DFT results

* Ac₂MgThO₆ (actinium magnesium thorium oxide) in P2₁/c, #14: DFT-r2SCAN static εr 24
* YScO₃ (yttrium scandium oxide) in P3m1, #156: DFT-PBE static εr 25; vs experimental value: YScO3 (amorphous): static permittivity 17 (film)
* SnGeS₃ in Cc, #9: r2SCAN+rVV10 static εr 11
* BaN₆ in C2/m, #12: DFT-r2SCAN static εr 7; vs experimental value: BaN6 (P21/m): static permittivity 7.7
* CsKTe (cesium potassium telluride) in F-43m, #216: DFT-PBEsol static εr 7
* CsTlWO4 in P-1: DFT-r2SCAN static εr 12
* cubic BaZrO3 in Pm-3m, +1.6% biaxial strain in the (110) plane: DFT-PBE (remark: doubtful) static εr 135; vs experimental value: unstrained BaZrO3 (Pm-3m): static permittivity 39
* t-HfO₂, -1.5% (001) biaxial strain: DFT-PBEsol static εr 41; vs experimental value: unstrained HfO2 (phase not stated): static permittivity 25 (298 K)
* lorenzenite (Ti₂Na₂Si₂O₉): DFT-HSE06 static εr 14
* B3 BeSe: PBE+D3(BJ) static εr 8
* Sc₃GaO₆ (scandium gallium oxide) in R3, #146: DFT-PBEsol static εr 19
* wurtzite BeTe in P63mc, -3.6% biaxial strain in the (0001) plane: DFT-PBE static εr 8
* LiGe₂N₃ in Cmc2₁, #36: DFT-PBEsol static εr 10
* K₃ReO₂C₄N₄ in P-1, #2: r2SCAN+rVV10 static εr 5
* Li₂Be₂O₃ (lithium beryllium oxide) in C2/m, #12: DFT-PBEsol static εr 10
* frankdicksonite (BaF₂): DFT-PBEsol static εr 8; vs experimental value: static permittivity 7.32 (fluorite, 298 K)
* Rb2SnF6 in P-3m1: DFT-PBE static εr 8
* AlNa₂BS₄ in C2/c, #15: r2SCAN+rVV10 static εr 9
* ScTaO₄ (scandium tantalum oxide) in P-1, #2, [100] axis strained uniaxially by +0.5%: DFT-PBEsol static εr 20
* KSCN in Pbcm: DFT-r2SCAN static εr 6; vs experimental value: static permittivity 7.9 (298 K, at 2 MHz)
* BaBeSiO4 in Cm: DFT-r2SCAN static εr 9
* Ga2AlN3 in P3m1: DFT-PBEsol static εr 10
* W₂S₃Se in P3m1, #156: PBE+D3(BJ) static εr 12
* LuGaO₃ (lutetium gallium oxide) in Cm, #8: DFT-PBEsol static εr 8